Simulation summary

| crystal | space group | system | functional | remark | result | observed |
|---|---|---|---|---|---|---|
| orthorhombic platinum(III) oxide | Cmmm | - | r2SCAN meta-GGA | - | ρ_calc 12.34 g/cc; energy above the lowest-energy combination of other phases 124 meV per atom; energy of cohesion 4.44 eV/atom; N(E_F) 0.34 per eV per atom | - |
| orthorhombic Ba₂MnO₃ | Pnma | - | r²SCAN+U | - | ρ_calc 5.93 g/cc | - |
| monoclinic Co₂Fe₃Mo₂Ni₃ | Pc | 2 + 2 superlattice | GGA-PBEsol | - | ρ_calc 9.565 g/cc; average nearest-neighbor distance ⟨d_NN⟩ 2.462 Å; a 5.644 Å; length of lattice vector b 7.105 Å; c lattice constant 7.974 Å; β (conventional cell) 134.8 deg | - |
| trigonal germanium telluride | P3m1 | - | rev-vdW-DF2 | - | ρ_calc 5.85 g/cc; energy above the lowest-energy combination of other phases 32 meV per atom | GeTe (R3m): density 6.17 g/cm³ (single crystal, 298 K) |
| amorphous B61P22Ca17 oxide | - | - | r²SCAN+rVV10 | a learned potential made the glass | density d 2.43 g/cc | - |
| cubic CdIn₅O₈ | F4̄3m | - | r2SCAN meta-GGA | - | ρ_calc 6.88 g/cc; energy above the lowest-energy combination of other phases 54 meV per atom; energy of cohesion 4.25 eV/atom; N(E_F) 0.08 per eV per atom | - |
| glassy Ge₃₇Te₃₈Se₂₅ | - | - | r²SCAN+rVV10 | a learned potential made the glass | volumetric mass density 5.030 g/cc; E 21.764 GPa; mean coordination number ⟨r⟩ 2.743; mean bond distance 2.553 Å; formation energy -0.042 eV/atom | - |
| trigonal Ba₉O₂₇SnZr₈ | P3̄1m | - | r2SCAN meta-GGA | - | ρ_calc 6.28 g/cc; energy above the lowest-energy combination of other phases 0 meV per atom; energy of cohesion 6.66 eV/atom | - |
| tetragonal Al₂FeRu | P4/mmm | - | r2SCAN meta-GGA | - | ρ_calc 6.79 g/cc | - |
| glassy (Al₂O₃)₀.₆₉₅(SiO₂)₀.₃₀₅ | - | - | r²SCAN+rVV10 | a learned potential made the glass | density d 3.05 g/cc | - |
| amorphous Si54La28P18 oxide | - | - | r²SCAN+rVV10 | a learned potential made the glass | volumetric mass density 3.561 g/cc; E 56.724 GPa; average cation coordination number 4.837; mean bond distance 1.975 Å; formation energy -3.116 eV/atom | - |
| glassy As₁₉Sb₂₃Se₅₈ | - | - | r²SCAN+rVV10 | a learned potential made the glass | volumetric mass density 4.829 g/cc; E 16.344 GPa; mean coordination number ⟨r⟩ 2.497; mean bond distance 2.555 Å; formation energy -0.112 eV/atom | - |
| glassy (SiO₂)₀.₇₈₈(Na₂O)₀.₁₈₂(B₂O₃)₀.₀₃ | - | - | r²SCAN+rVV10 | a learned potential made the glass | density d 2.40 g/cc | - |
| tetragonal Ge₂Hf₂Zr | P4/mbm | - | r2SCAN meta-GGA | - | ρ_calc 10.40 g/cc; energy above the lowest-energy combination of other phases 28 meV per atom; energy of cohesion 6.05 eV/atom; N(E_F) 0.68 per eV per atom | - |
| monoclinic Al₂B₂GeO₁₂Zr₂ | C2 | - | r2SCAN meta-GGA | - | ρ_calc 4.70 g/cc; energy above the lowest-energy combination of other phases 83 meV per atom; energy of cohesion 6.58 eV/atom | - |
| monoclinic Br₂O₂Pb₂Zn | C2/m | - | r²SCAN+rVV10 | - | ρ_calc 7.505 g/cc; average nearest-neighbor distance ⟨d_NN⟩ 2.289 Å; a 11.59 Å; length of lattice vector b 3.871 Å; c lattice constant 7.792 Å; β (conventional cell) 121.8 deg | - |
| antiperovskite Fe₃NRh | Pm3̄m | - | r2SCAN meta-GGA | - | ρ_calc 8.38 g/cc; energy above the lowest-energy combination of other phases 44 meV per atom; energy of cohesion 4.97 eV/atom; N(E_F) 0.62 per eV per atom | - |
| tetragonal BaO₄Ru | I4₁/a | - | r2SCAN meta-GGA | - | ρ_calc 5.01 g/cc; energy above the lowest-energy combination of other phases 8 meV per atom; energy of cohesion 5.09 eV/atom | - |
| K2Pb2Ge2O7 | P-3 | - | r2SCAN meta-GGA | - | ρ_calc 5.43 g/cc; energy above the lowest-energy combination of other phases -42 meV per atom; energy of cohesion 4.45 eV/atom | - |
| hexagonal triazidoheptazine | P6₃/m | - | r²SCAN+rVV10 | - | ρ_calc 1.87 g/cc; energy above the lowest-energy combination of other phases 408 meV per atom; energy of cohesion 5.22 eV/atom | - |
| tetragonal In₄Li₂MgPt₄Ti₄ | P4̄2m | - | r2SCAN meta-GGA | - | ρ_calc 9.59 g/cc; energy above the lowest-energy combination of other phases 11 meV per atom; energy of cohesion 4.44 eV/atom | - |
| tetragonal C₂Hf₄N₃V | I4mm | - | GGA-PBEsol | - | ρ_calc 12.36 g/cc; average nearest-neighbor distance ⟨d_NN⟩ 2.182 Å; a 3.157 Å; c lattice constant 22.41 Å; mean distance between the vanadium site and the 6 closest atoms 2.215 Å | - |
| monoclinic NbO₅Sb | P2₁/c | - | r2SCAN meta-GGA | - | ρ_calc 5.88 g/cc; energy above the lowest-energy combination of other phases -26 meV per atom; energy of cohesion 5.46 eV/atom | - |
| orthorhombic In₂Sn₅V₃ | Amm2 | - | r2SCAN meta-GGA | - | ρ_calc 7.32 g/cc; energy above the lowest-energy combination of other phases 29 meV per atom; energy of cohesion 3.57 eV/atom; N(E_F) 0.28 per eV per atom | - |